rSCAN gives MgC2 (space group P42/mnm) (+1.5% biaxial strain in the (110) plane, other dimensions held) (remark: doubtful) a reciprocal of the direction-averaged inverse hole effective mass of 1.509 m0. r²SCAN gives BCo₂SiZr (space group #107) a size of the Co NMR quadrupolar coupling C_Q of 8.55 MHz, a max. NQR freq. (Co) of 1.67 MHz, an EFG V_zz (Si) of 0.93 ×10²¹ V/m², an asymmetry parameter η of the Si EFG tensor of 0.00, an EFG V_zz (B) of 0.43 ×10²¹ V/m² and an asymmetry parameter η of the B EFG tensor of 0.00. r2SCAN+rVV10 gives Cs3Bi3SnS8 (space group R-3m) a m_e* (∥ ab) of 0.47 m0 and a conduction-band effective mass along c of 0.68 m0. r2SCAN shifted to the HSE06 gap gives Sr2Re6S11 (space group R-3c) a n(E ⊥ c) at 589 nm of 3.48 and a refractive index for 589 nm light polarised parallel to the c-axis of 3.73.